Computed values

We ran DFT-r2SCAN on CdZnSSe (No. 25) and found that its cell volume is 95.72 Å³, its number of formula units Z is 1 and its volume per atom is 23.93 Å³.
We ran rVV10 on C7H8N2O2 (No. 2) and found that its unit cell volume (Z = 2) is 345.0 Å³.
When LaNbO4 (No. 36) is calculated with DFT-r2SCAN, the cell volume V (24 atoms) is 328.4 Å³.
When LiAlSi2As4 (No. 31) is calculated with DFT-r2SCAN, the volume of the conventional unit cell (Z = 2) is 347.2 Å³.
When Mg6Ga3Si2Ge (C2) is calculated with DFT-PBEsol, the cell volume V is 461.6 Å³ and the number of atoms in the cell is 24.
When Na2N2C2SO (No. 6) is calculated with rVV10, the conventional cell volume is 134.5 Å³ and the number of formula units Z is 1.
When fcc Fe (Fm-3m) is calculated with EAM (force field), the volume of the conventional unit cell (4 atoms) is 46.88 Å³.
We ran DFT-PBEsol on WAlO4 (No. 8) and found that its unit-cell volume is 488.4 Å³, its number of atoms in the cell is 48 and its volume per atom is 10.17 Å³.
We ran DFT-PBEsol on Pd9Ni2Au (No. 123) and found that its unit cell volume (12 atoms) is 169.6 Å³ and its volume per atom is 14.13 Å³.
We ran SevenNet-0 (machine-learned potential) on Zr6MnZn5 (Immm) and found that its conventional cell volume is 441.7 Å³ and its number of formula units Z is 2.
We ran DFT-r2SCAN on BaPd3P2 (No. 12) and found that its cell volume V (Z = 4) is 469.9 Å³.
We ran DFT-r2SCAN on ZrTiSi (I4/mmm) and found that its cell volume (12 atoms) is 212.5 Å³.
We ran r2SCAN+rVV10 on Ca2AcCu3O6 (No. 12) and found that its cell volume (24 atoms) is 303.8 Å³.
When La2ZnSn (No. 25) is calculated with DFT-HSE06, the unit cell volume (4 atoms) is 115.5 Å³ and the volume per atom is 28.88 Å³.
We ran DFT-r2SCAN on Hg10Te9 (No. 160) and found that its volume of the unit cell (hexagonal axes, Z = 3) is 2021 Å³ and its volume per atom is 35.46 Å³.
When YLuCo2C2 (Fmmm) is calculated with DFT-r2SCAN, the volume of the conventional unit cell is 704.6 Å³ and the number of atoms in the cell is 48.